Computed values

crystal  symmetry  theory  result
hexagonal Zr₃Ru₂IrGa₃  P6̄2m, No. 189  r²SCAN  real relative permittivity (n² − k²) at 633 nm 12; ε2 at 633 nm 16
tetragonal Zr₂VRh  P4/mmm, No. 123  r²SCAN  average partial charge on zirconium by Bader partitioning 1.17 e; average partial charge on vanadium by Bader partitioning -0.55 e; average partial charge on rhodium by Bader partitioning -1.78 e